First-principles data

With r2SCAN and r2SCAN+rVV10, we obtain for In2S3 in No. 44 (remark: signs depend on the cell's orientation) a Pockels coefficient (r51) of 16.1 pm/V, a Pockels coefficient (r13) of 3.65 pm/V, a Pockels coefficient (r23) of -3.15 pm/V, a Pockels coefficient (r42) of -3.08 pm/V and a Pockels coefficient (r33) of 0.83 pm/V.
With r2SCAN and r2SCAN+rVV10, we obtain for MgTe in F-43m (remark: signs depend on the cell's orientation) a Pockels coefficient (r41) of -1.30 pm/V.
With r2SCAN and r2SCAN+rVV10, we obtain for ordered ZnTe0.5Se0.5 in No. 160 (remark: signs depend on the cell's orientation) a Pockels coefficient (r33) of -3.75 pm/V, a Pockels coefficient (r22) of 2.34 pm/V, a Pockels coefficient (r13) of 1.54 pm/V and a Pockels coefficient (r51) of 1.51 pm/V.
With DFT-r2SCAN, we obtain for Cl4CuGa in No. 112 (remark: signs depend on the cell's orientation) a Pockels coefficient (r41) of -3.31 pm/V and a Pockels coefficient (r63) of -1.75 pm/V.
Calculations on BLaO6W in No. 4 with DFT-r2SCAN (remark: signs depend on the cell's orientation) yield a Pockels coefficient (r61) of -3.31 pm/V, a Pockels coefficient (r22) of -2.37 pm/V, a Pockels coefficient (r12) of -1.00 pm/V, a Pockels coefficient (r43) of -0.58 pm/V, a Pockels coefficient (r41) of 0.48 pm/V and a Pockels coefficient (r63) of 0.46 pm/V.
With r2SCAN and r2SCAN+rVV10, we obtain for AsGaGeS in No. 156 (remark: signs depend on the cell's orientation) a Pockels coefficient (r33) of -1.62 pm/V, a Pockels coefficient (r51) of -1.11 pm/V, a Pockels coefficient (r13) of -0.56 pm/V and a Pockels coefficient (r22) of -0.54 pm/V.
With DFT-r2SCAN, we obtain for BiGaO3 in No. 26 (remark: signs depend on the cell's orientation) a Pockels coefficient (r51) of 12.5 pm/V, a Pockels coefficient (r33) of 8.72 pm/V, a Pockels coefficient (r42) of 2.47 pm/V, a Pockels coefficient (r23) of 1.80 pm/V and a Pockels coefficient (r13) of 1.76 pm/V.
With DFT-r2SCAN, we obtain for ordered Sr0.5Ca0.5O2 in No. 5 (remark: signs depend on the cell's orientation) a Pockels coefficient (r61) of 0.05 pm/V and a Pockels coefficient (r12) of 0.00 pm/V.
Calculations on ordered CdSn0.5Si0.5P2 in No. 82 with DFT-r2SCAN (remark: signs depend on the cell's orientation) yield a Pockels coefficient (r41) of -3.75 pm/V, a Pockels coefficient (r63) of -3.66 pm/V, a Pockels coefficient (r51) of 0.88 pm/V and a Pockels coefficient (r13) of 0.78 pm/V.
With r2SCAN and r2SCAN+rVV10, we obtain for Ag2GeSe2S in Cmc21 (remark: signs depend on the cell's orientation) a Pockels coefficient (r33) of -8.02 pm/V, a Pockels coefficient (r51) of 5.71 pm/V, a Pockels coefficient (r23) of 5.55 pm/V, a Pockels coefficient (r13) of 5.30 pm/V and a Pockels coefficient (r42) of 4.05 pm/V.
Calculations on pabstite (BaO9Si3Sn) with DFT-r2SCAN (remark: signs depend on the cell's orientation) yield a Pockels coefficient (r22) of -1.01 pm/V.
With DFT-r2SCAN, we obtain for Cu3NbSe3S in R3m (remark: signs depend on the cell's orientation) a Pockels coefficient (r33) of 0.92 pm/V, a Pockels coefficient (r22) of -0.83 pm/V, a Pockels coefficient (r51) of -0.34 pm/V and a Pockels coefficient (r13) of -0.25 pm/V.
With r2SCAN and r2SCAN+U, we obtain for Na2NiO2 in No. 36 (remark: signs depend on the cell's orientation) a Pockels coefficient (r51) of -1.43 pm/V, a Pockels coefficient (r13) of -0.53 pm/V and a Pockels coefficient (r23) of -0.09 pm/V.
With DFT-r2SCAN, we obtain for Na4O3Sn in No. 9 (remark: signs depend on the cell's orientation) a Pockels coefficient (r62) of 0.53 pm/V, a Pockels coefficient (r33) of -0.22 pm/V, a Pockels coefficient (r42) of 0.19 pm/V and a Pockels coefficient (r21) of -0.02 pm/V.
Calculations on BaBeFO4P in No. 9 with DFT-r2SCAN (remark: signs depend on the cell's orientation) yield a Pockels coefficient (r13) of 1.25 pm/V, a Pockels coefficient (r42) of 1.13 pm/V, a Pockels coefficient (r51) of 1.02 pm/V and a Pockels coefficient (r11) of 0.43 pm/V.
With DFT-r2SCAN, we obtain for Ag4CdSi2S7 in Cc (remark: signs depend on the cell's orientation) a Pockels coefficient (r33) of 2.49 pm/V, a Pockels coefficient (r13) of -2.48 pm/V, a Pockels coefficient (r51) of -1.84 pm/V, a Pockels coefficient (r21) of 1.81 pm/V, a Pockels coefficient (r62) of 1.77 pm/V and a Pockels coefficient (r42) of 1.03 pm/V.